Computed values

Fd-3m ZrW2(100) on Fm-3m MnS(100) by r2SCAN+rVV10 with HSE06 band edges (remark: this method failed a lab check: a barrier's change between two metals on one substrate) -> n-type Schottky barrier height 1.40 eV, p-type Schottky barrier height 1.42 eV
Au (111) coating on Mg-terminated cubic perovskite-structured KMgF3 (001) by r2SCAN+rVV10 with HSE06 band edges -> n-type Schottky barrier height 5.45 eV
ML ZrSe2 supported on Ti (0001) by r2SCAN+rVV10 with HSE06 band edges (remark: the sheet didn't stay whole; this method failed a lab check: a barrier's change between two contacts, against spectra) -> n-type Schottky barrier height 0.566 eV, p-type Schottky barrier height 0.477 eV
RuSi (100) (P2_13) covered by ThSe (100) (Fm-3m) by r2SCAN+rVV10 with HSE06 band edges (remark: this method failed a lab check: a barrier's change between two metals on one substrate) -> n-type Schottky barrier height 0.42 eV, p-type Schottky barrier height 0.28 eV
PtSi/Cd2SeTe (001) Schottky contact by r2SCAN with HSE06 band edges (remark: this method failed a lab check: a barrier's change between two contacts on one III–V crystal; this method failed a lab check: a barrier's change between two nitrides or other such compounds on Si or Ge) -> n-type Schottky barrier height 0.0569 eV, p-type Schottky barrier height 1.04 eV
VNi2Ga/diamond (110) Schottky contact by r2SCAN with HSE06 band edges (remark: this method failed its lab check) -> n-type Schottky barrier height 4.22 eV, p-type Schottky barrier height 1.08 eV
monolayer WSSe (S side down) on Tl(10-10) by r2SCAN+rVV10 with HSE06 band edges (remark: this method failed a lab check: a barrier's change between two contacts, against spectra) -> n-type Schottky barrier height 0.236 eV, p-type Schottky barrier height 1.694 eV
Na (110) coating on zircon-structured ZrSiO4 (100) by r2SCAN+rVV10 with HSE06 band edges -> n-type Schottky barrier height 1.02 eV
GdSi2/AlAs (001) Schottky contact by r2SCAN with HSE06 band edges (remark: this method failed its lab check; 4f levels left out) -> n-type Schottky barrier height 1.06 eV, p-type Schottky barrier height 0.93 eV
Nb (110) coating on rhombohedral perovskite-structured LaAlO3 (10−10) by r2SCAN+rVV10 with HSE06 band edges -> n-type Schottky barrier height 1.30 eV
SrMg2Sb2 (0001) (P-3m1) covered by Pd (111) (Fm-3m) by r2SCAN+rVV10 with HSE06 band edges (remark: this method failed a lab check: a barrier's change between two metals on one substrate) -> n-type Schottky barrier height 0.58 eV, p-type Schottky barrier height 0.72 eV
Lu2Ti2O7 (100) (Fd-3m) covered by Mo (100) (Im-3m) by r2SCAN+rVV10 with HSE06 band edges (remark: this method failed a lab check: a barrier's change between two metals on one substrate) -> n-type Schottky barrier height 0.48 eV, p-type Schottky barrier height 3.79 eV
Cmcm YGe(010) on P41212 SiO2(100) by r2SCAN+rVV10 with HSE06 band edges (remark: this method failed a lab check: a barrier's change between two metals on one substrate) -> n-type Schottky barrier height 2.67 eV, p-type Schottky barrier height 4.88 eV
ML InSe supported on Cr (100) by r2SCAN+rVV10 with HSE06 band edges (remark: the sheet didn't stay whole; this method failed a lab check: a barrier's change between two contacts, against spectra) -> n-type Schottky barrier height 1.118 eV, p-type Schottky barrier height 1.294 eV
I4/mmm Gd2BiO2(001) on Fm-3m CaO(100) by r2SCAN+rVV10 with HSE06 band edges (remark: this method failed a lab check: a barrier's change between two metals on one substrate; 4f levels left out) -> n-type Schottky barrier height 4.26 eV, p-type Schottky barrier height 1.06 eV
Ti/AlSb (001) Schottky contact by r2SCAN with HSE06 band edges (remark: this method failed a lab check: a barrier's change between two contacts on one III–V crystal; this method failed a lab check: a barrier's change between two nitrides or other such compounds on Si or Ge) -> n-type Schottky barrier height 0.885 eV, p-type Schottky barrier height 0.686 eV; vs experiment: Ti on AlSb: Schottky barrier for holes = 0.53 eV (p-type)
ZnO (10-10) (P6_3mc) covered by Mg (10-10) (P6_3/mmc) by r2SCAN+rVV10 with HSE06 band edges (remark: this method failed a lab check: a barrier's change between two metals on one substrate) -> n-type Schottky barrier height 0.140 eV, p-type Schottky barrier height 2.38 eV
Ge2As2Te5 (0001) (P-3m1) covered by YIr2 (111) (Fd-3m) by r2SCAN+rVV10 with HSE06 band edges (remark: this method failed a lab check: a barrier's change between two metals on one substrate) -> n-type Schottky barrier height 0.02 eV
CoAs on 3C-SiC(001) by r2SCAN with HSE06 band edges (remark: this method failed its lab check) -> n-type Schottky barrier height 0.81 eV, p-type Schottky barrier height 1.41 eV
YGa2 on diamond(111) by r2SCAN with HSE06 band edges (remark: this method failed its lab check) -> n-type Schottky barrier height 3.68 eV, p-type Schottky barrier height 1.62 eV
NbIr/Si (110) Schottky contact by r2SCAN with HSE06 band edges (remark: this method failed its lab check) -> n-type Schottky barrier height 0.55 eV, p-type Schottky barrier height 0.57 eV
ML MoSe2 supported on Cr (100) by r2SCAN+rVV10 with HSE06 band edges (remark: this method failed a lab check: a barrier's change between two contacts, against spectra) -> n-type Schottky barrier height 0.671 eV, p-type Schottky barrier height 1.13 eV
WRh3/3C-SiC (110) Schottky contact by r2SCAN with HSE06 band edges (remark: this method failed its lab check) -> n-type Schottky barrier height 0.68 eV, p-type Schottky barrier height 1.54 eV
ScCo/AlSb (001) Schottky contact by r2SCAN with HSE06 band edges (remark: this method failed its lab check) -> n-type Schottky barrier height 0.85 eV, p-type Schottky barrier height 0.72 eV
VN on InAlAs2(001) by r2SCAN with HSE06 band edges (remark: this method failed a lab check: a barrier's change between two contacts on one III–V crystal; this method failed a lab check: a barrier's change between two nitrides or other such compounds on Si or Ge) -> n-type Schottky barrier height 0.86 eV, p-type Schottky barrier height 0.50 eV
As2Te3 (001) (C2/m) covered by Cr2AlC (0001) (P6_3/mmc) by r2SCAN+rVV10 with HSE06 band edges (remark: this method failed a lab check: a barrier's change between two metals on one substrate) -> n-type Schottky barrier height -0.13 eV, p-type Schottky barrier height 0.79 eV
ML h-BN supported on HfSiS by r2SCAN+rVV10 with HSE06 band edges -> n-type Schottky barrier height 3.56 eV, p-type Schottky barrier height 2.061 eV
GdSi/AlSb (001) Schottky contact by r2SCAN with HSE06 band edges (remark: this method failed a lab check: a barrier's change between two contacts on one III–V crystal; this method failed a lab check: a barrier's change between two nitrides or other such compounds on Si or Ge; 4f levels left out) -> n-type Schottky barrier height 0.81 eV, p-type Schottky barrier height 0.76 eV
Li2AgSb (110) (F-43m) covered by Ta2C (0001) (P-3m1) by r2SCAN+rVV10 with HSE06 band edges (remark: this method failed a lab check: a barrier's change between two metals on one substrate) -> n-type Schottky barrier height 0.512 eV, p-type Schottky barrier height 0.154 eV
Mo (110) coating on rock salt-structured CaO (001) by r2SCAN+rVV10 with HSE06 band edges -> n-type Schottky barrier height 2.21 eV
amorphous Hf0.9Al0.1O1.19N0.51 on GaP by r2SCAN with hybrid band edges (remark: a learned potential made the glass; this method failed its lab check) -> conduction band discontinuity (Hf0.9Al0.1O1.19N0.51 minus GaP) 0.729 eV, valence band discontinuity (barrier for holes from GaP into Hf0.9Al0.1O1.19N0.51) 1.415 eV
Pm-3m Sc3InN(110) on P31c Si3N4(10-10) by r2SCAN+rVV10 with HSE06 band edges (remark: this method failed a lab check: a barrier's change between two metals on one substrate) -> n-type Schottky barrier height 3.49 eV, p-type Schottky barrier height 2.66 eV